Formula, Space group, Functional, Result
1T-vanadium diselenide, -, r²SCAN+rVV10, calculated density 5.63 g cm⁻³
intermetallic VNb3, "P4/mmm, tetragonal", HSE12, DOS within ~0.2 eV of E_F 1.231 states/eV per atom; average Fermi velocity 5.434 10⁵ m/s; C11 174.8 GPa; C12 237.8 GPa; C13 146.3 GPa; C33 253.0 GPa
Mg2Ni2Ga, C2/c, r2SCAN meta-GGA, stiffness coefficient c11 171 GPa; stiffness coefficient c12 59.2 GPa; stiffness coefficient c13 70.5 GPa; stiffness coefficient c22 127 GPa; stiffness coefficient c23 60.9 GPa; stiffness coefficient c33 136 GPa
C6H5NO7PbS, P-1, r²SCAN+rVV10, N 2p electron count per atom (filled states) 1.9; centre of gravity of the occupied N 2p states with respect to the top of the valence band -7.99 eV; H 1s electron count per atom (filled states) 0.5; centre of gravity of the occupied H 1s states with respect to the top of the valence band -6.40 eV; Pb 6s electron count per atom (filled states) 1.9; centre of gravity of the occupied Pb 6s states with respect to the top of the valence band -5.60 eV